With r2SCAN+rVV10, we obtain for monoclinic AgCs2Se8U3 (Cm) a spin polarisation of current of 100 %.

Calculations on monoclinic MnMo6Te6 (C2/m) with r2SCAN+rVV10 yield a spin polarisation of current of -24 %.

Calculations on Sr8Cu8O17 (C2/m) with DFT-r2SCAN yield a spin polarisation of current of 17 %.